According to r2SCAN, HfIrPdAl (F-43m) has an interband imaginary permittivity ε″ at 0.5 eV of 43, an interband imaginary permittivity ε″ at 0.75 eV of 54, an interband imaginary permittivity ε″ at 1 eV of 37, an interband imaginary permittivity ε″ at 1.25 eV of 15, an interband imaginary permittivity ε″ at 1.5 eV of 9.8 and an interband imaginary permittivity ε″ at 2 eV of 12.
According to r2SCAN, Ni3P (I-4) has an interband imaginary permittivity ε″ at 3 eV of 11 and an interband imaginary permittivity ε″ at 5 eV of 7.3.
According to r2SCAN, Al1 Ge4 Y4 (C2/m, no. 12) has an interband imaginary permittivity ε″ at 3 eV of 14 and an interband imaginary permittivity ε″ at 5 eV of 9.5.
According to r2SCAN, Cr1 Hf1 Ir2 (P4/mmm, no. 123) has an interband imaginary permittivity ε″ at 0.5 eV of 39, an interband imaginary permittivity ε″ at 0.75 eV of 29, an interband imaginary permittivity ε″ at 1 eV of 24, an interband imaginary permittivity ε″ at 1.25 eV of 24, an interband imaginary permittivity ε″ at 1.5 eV of 34 and an interband imaginary permittivity ε″ at 2 eV of 24.
At the r2SCAN level, Nb1 Ru1 Si1 (Pnma, no. 62) shows an interband imaginary permittivity ε″ at 0.5 eV of 37, an interband imaginary permittivity ε″ at 0.75 eV of 32, an interband imaginary permittivity ε″ at 1 eV of 38, an interband imaginary permittivity ε″ at 1.25 eV of 37, an interband imaginary permittivity ε″ at 1.5 eV of 30 and an interband imaginary permittivity ε″ at 2 eV of 26.
At the r2SCAN level, Ca4In3Ga (P4/mmm) shows an interband imaginary permittivity ε″ at 3 eV of 8.4 and an interband imaginary permittivity ε″ at 5 eV of 5.1.
According to r2SCAN, Ni2TaAl (Fm-3m) has an interband imaginary permittivity ε″ at 3 eV of 14 and an interband imaginary permittivity ε″ at 5 eV of 10.
At the r2SCAN level, Cu4 Hf1 Zr3 (Cm, no. 8) shows an interband imaginary permittivity ε″ at 0.5 eV of 96, an interband imaginary permittivity ε″ at 0.75 eV of 59, an interband imaginary permittivity ε″ at 1 eV of 45, an interband imaginary permittivity ε″ at 1.25 eV of 36, an interband imaginary permittivity ε″ at 1.5 eV of 30 and an interband imaginary permittivity ε″ at 2 eV of 18.
At the r2SCAN level, La1 O12 Pd3 Rh4 (Im-3, no. 204) shows an interband imaginary permittivity ε″ at 0.5 eV of 27, an interband imaginary permittivity ε″ at 0.75 eV of 15, an interband imaginary permittivity ε″ at 1 eV of 4.0, an interband imaginary permittivity ε″ at 1.25 eV of 2.3, an interband imaginary permittivity ε″ at 1.5 eV of 5.2 and an interband imaginary permittivity ε″ at 2 eV of 7.8.